formula, symmetry, case, functional, result
Ca6MgZn, I4/mmm, -, DFT-r2SCAN, width of hyperbolic range 0.00 eV; mean interband ε2 from 800 to 2500 nm 20
CaIrO3, P6322, -, DFT-r2SCAN, wavelength (dip in reflectance) 580 nm; reflectance (dip in reflectance) 10 %
monoclinic MoTiSe4, C2/m, -, SCAN+rVV10, density of states within about 0.2 eV of the Fermi level 0.575 states/eV per atom
"tetragonal cadmium tin arsenide (100) on top of tetragonal AlInAs2 (001) [zincblende (100)], lattice match 4", -, -, r²SCAN+rVV10, shortest distance across 2.41 Å
orthorhombic BaLaCuSe2S, Cmcm, -, r²SCAN and r²SCAN+rVV10, electronic permittivity 6.53; ionic permittivity 7.35; refractive index 2.56; birefringence 0.147; reflectance below the gap 0.191; electronic polarisability 24.4 Å³ per formula unit
triclinic Ba2Mg7F18, P-1, -, DFT-r2SCAN, field gradient Vzz (Ba) 2.51 ×10²¹ V/m²; field gradient's asymmetry (Ba) 0.67; quadrupole coupling size (Ba) 14.3 MHz; highest NQR line (Ba) 7.67 MHz
orthorhombic RuPdO4(010) surface, Cmmm, 9.5 Å film, DFT-PBEsol, density of states within about 0.2 eV of the Fermi level 0.999 states/eV per atom
monoclinic LaAmCl4, C2/c, -, r²SCAN+rVV10, largest spin moment within a sphere 6.59 μB